We ran optB88-vdW on NiPdCu₄Zn₆ (space group I4/mmm, no. 139) (remark: doubtful: it includes the strain energy of another functional's geometry) and found that its mixing enthalpy with respect to P4/mmm NiCu₂Zn₃ and P4/mmm PdCu₂Zn₃ is 11.38 meV per atom.